First-principles data

- BiLiBr₄ [No. 12], 2D sheet, layer count 1: PET-OMAD-S+D3(BJ) (machine-learned potential) cleaving energy 0.3 J m⁻²
- PbGeCTe [No. 156], 2D sheet, 2-layer-thick film: rev-vdW-DF2 cleaving energy 0.5 J m⁻²
- MoWS₃Se [No. 8], 2D sheet, 3-layer-thick film: PET-MAD-S 1.6+D3(BJ) (machine-learned potential) cleaving energy 0.5 J m⁻²
- WCu₂S₂Se₂ [No. 3], 2D sheet, 2-layer-thick film: PBE+D3(BJ) cleaving energy 0.4 J m⁻²